Simulation summary

When tetragonal RbF₂ (space group I4/mmm, #139) is calculated with DFT (r2SCAN), the unit-cell volume (Z = 2) is 112.2 Å³.